GGA-PBE gives Bi4S3Te3 (Immm) a cell volume V of 597.4 Å³ and a number of atoms in the cell of 20.
vdW-DF-C09 gives sodium gallium sulfide (NaGaS$_2$) (P$\bar{3}$m1) a cell volume V (4 atoms) of 75.12 Å³.
r²SCAN predicts that NiAg6Zn (P4/mmm) has a unit-cell volume (8 atoms) of 128.0 Å³ and a volume per atom of 16.00 Å³.
r²SCAN predicts that gadolinium nickel boride (Gd$_2$Ni$_3$B$_6$) (Cmmm) has a unit cell volume of 234.3 Å³ and a number of formula units Z of 2.
PET-MAD-S 1.6+D3(BJ) (machine-learned potential) predicts that ScAlO3 (R3) has a unit cell volume (hexagonal axes, Z = 12) of 596.6 Å³.
PET-OMat-S (machine-learned potential) gives IGZO (InGaZnO$_4$) (R3m) a unit-cell volume (hexagonal axes) of 255.7 Å³ and a number of atoms in the cell of 21.
MACE-MPA-0 (machine-learned potential) predicts that SnV$_2$SiO$_8$ (Imm2) has a conventional cell volume of 247.4 Å³, a number of formula units Z of 2 and a volume per atom of 10.31 Å³.
GGA-PBEsol predicts that Ca$_3$CS (Pm$\bar{3}$m) has a unit-cell volume (5 atoms) of 114.1 Å³ and a volume per atom of 22.81 Å³.
vdW-DF-cx predicts that Cs3AuO (P63/mmc) has a unit cell volume of 346.4 Å³ and a number of formula units Z of 2.
GGA-PBE predicts that Ba2SmMnS5 (Cmc21) has a cell volume of 977.4 Å³ and a number of atoms in the cell of 36.
LDA predicts that nickel (Ni) has a cell volume (4 atoms) of 40.30 Å³.
r²SCAN predicts that Ag3As (Pmmn) has a unit cell volume (8 atoms) of 142.3 Å³.
r2SCAN+rVV10 gives gallium arsenide (GaAs) a unit-cell volume (8 atoms) of 180.0 Å³.
r²SCAN predicts that Nb$_5$VMo$_6$ intermetallic (Immm) has a unit cell volume (Z = 2) of 391.2 Å³.
LDA predicts that LiCsO$_8$BrCl (R3m) has a cell volume V (hexagonal axes) of 510.3 Å³ and a number of formula units Z of 3.
AM05 gives HfLi$_2$Au$_2$Hg intermetallic (Cm) a cell volume of 204.0 Å³, a number of formula units Z of 2 and a volume per atom of 17.00 Å³.
r²SCAN gives YLaTeO$_6$ (P321) a volume of the conventional unit cell (27 atoms) of 393.7 Å³.
GGA-PBEsol predicts that HfRu2NiSi4 (Pm) has a unit-cell volume (Z = 1) of 112.9 Å³.
GGA-PBEsol predicts that Sr2Pt3Cu (R-3m) has a volume of the unit cell (hexagonal axes) of 341.0 Å³ and a number of formula units Z of 3.
GGA-PBEsol gives YCaSbS (P4/mmm) a unit cell volume (Z = 1) of 104.1 Å³ and a volume per atom of 26.02 Å³.
r²SCAN gives copper zinc germanide (Cu$_2$Zn$_2$Ge) (P$\bar{3}$m1) a conventional cell volume of 72.12 Å³ and a number of formula units Z of 1.
r²SCAN gives TaMn2Al5 (I4/mmm) a volume of the unit cell (Z = 2) of 232.2 Å³ and a volume per atom of 14.51 Å³.
AM05 predicts that TiVCN (P2/m) has a unit-cell volume of 72.40 Å³ and a number of atoms in the cell of 8.
r²SCAN gives MoNbLaKO$_6$ (P2$_1$) a cell volume V of 516.8 Å³ and a number of atoms in the cell of 40.
Stillinger-Weber (force field) gives Zn$_3$HgSe$_3$Te (Pmm2) a unit cell volume (8 atoms) of 203.9 Å³.
BLYP predicts that niobium arsenide (NbAs) (P6$_3$/mmc) has a unit cell volume of 76.47 Å³ and a number of atoms in the cell of 4.
r2SCAN+rVV10 predicts that Li2BiSbS4 (R-3m) has a cell volume V (hexagonal axes) of 496.1 Å³ and a number of atoms in the cell of 24.
r²SCAN gives hafnium zirconium nickel silicide (HfZr$_2$Ni$_4$Si$_4$) (Immm) a conventional cell volume (22 atoms) of 309.3 Å³.
r2SCAN+rVV10 predicts that cesium sodium hafnium telluride (CsNaHfTe$_3$) (C2/c) has a cell volume (Z = 4) of 917.5 Å³.
r2SCAN+rVV10 predicts that Ag$_2$TlAsCl$_6$ (R3) has a unit-cell volume (hexagonal axes) of 774.6 Å³, a number of atoms in the cell of 30 and a volume per atom of 25.82 Å³.
HSE06 predicts that scandium indium oxide (Sc$_4$In$_2$O$_9$) (P$\bar{3}$c1) has a unit cell volume of 359.4 Å³ and a number of atoms in the cell of 30.
PET-MAD-S 1.6 (machine-learned potential) predicts that Ga$_5$PAs$_2$Sb$_2$ (R3m) has a unit cell volume (hexagonal axes, 30 atoms) of 739.6 Å³ and a volume per atom of 24.65 Å³.